First-principles data

Calculations on Ca2Pd3O8 in R-3m with r²SCAN shifted to the HSE06 gap yield a refractive index at 589 nm (E ⊥ c) of 2.61 and an index of refraction along c at a wavelength of 589 nm of 2.36.
Calculations on trigonal Rb$_{3}$NdB$_{2}$O$_{6}$ in P$\bar{3}$m1, trigonal with r²SCAN shifted to the HSE06 gap yield a refractive index at 589 nm (E ⊥ c) of 1.68 and an index of refraction along c at a wavelength of 589 nm of 1.64.
Calculations on Fr4HgP2 in R-3m with r²SCAN+rVV10 shifted to the HSE06 gap yield a refractive index at 589 nm (E ⊥ c) of 3.01 and an index of refraction along c at a wavelength of 589 nm of 3.43.
With r²SCAN+rVV10 shifted to the HSE06 gap, we obtain for trigonal CsLiOsCl$_{6}$ (cesium lithium osmium chloride) in P312, trigonal a refractive index at 589 nm (E ⊥ c) of 1.68 and an index of refraction along c at a wavelength of 589 nm of 1.86.
Calculations on monoclinic Mg$_{2}$K$_{2}$PoO$_{6}$ in C2/m, monoclinic with r²SCAN shifted to the HSE06 gap yield a n(589 nm, E ⊥ ab) of 1.78, a refractive index for 589 nm light polarised parallel to the a-axis of 1.88 and a b-axis refractive index at 589 nm of 1.88.
With r²SCAN shifted to the HSE06 gap, we obtain for monoclinic GaLiAs$_{2}$O$_{7}$ in C2, monoclinic a 589 nm refractive index along an indicatrix axis inclined at 8° to a of 1.76, a principal refractive index at 589 nm (axis nearly normal to the ab plane) of 1.80 and a b-axis refractive index at 589 nm of 1.81.
With r²SCAN shifted to the HSE06 gap, we obtain for orthorhombic Ca$_{2}$AcNbN$_{4}$ (calcium actinium niobium nitride) in Pmn2$_{1}$, orthorhombic a refractive index for 589 nm light polarised parallel to the a-axis of 2.49, a b-axis refractive index at 589 nm of 2.45 and an index of refraction along c at a wavelength of 589 nm of 2.45.
Calculations on C24H20AlCl4P in I-4 with r²SCAN+rVV10 shifted to the HSE06 gap yield a refractive index at 589 nm (E ⊥ c) of 1.85 and an index of refraction along c at a wavelength of 589 nm of 1.77.